Simulation summary

compound; symmetry; functional; result
VTe3; Cmcm; r2SCAN+rVV10; "exfoliation energy (E_exf) 26.4 meV/Å^2; E_exfoliation 99 meV per atom; density of states D(EF) of the free-standing layer 0.34 per eV per atom; monolayer work function 4.98 eV; monolayer thickness t (top to bottom atomic plane) 4.30 angstrom"
Br6CaCe; C2/m, #12; r2SCAN+rVV10; "exfoliation energy (E_exf) 11.8 meV/Å^2; E_exfoliation 70 meV per atom; ionisation energy of the monolayer 7.54 eV; monolayer electron affinity 6.33 eV; monolayer thickness t (top to bottom atomic plane) 3.85 angstrom"
C14H24N6Rb2; P-1, #2; r2SCAN+rVV10; "exfoliation energy (E_exf) 14.0 meV/Å^2; E_exfoliation 13 meV per atom; ionisation energy of the monolayer 2.14 eV; monolayer electron affinity 1.29 eV; monolayer thickness t (top to bottom atomic plane) 8.90 angstrom"
B2O3; R-3; r2SCAN+rVV10; exfoliation energy (E_exf) 19.1 meV/Å^2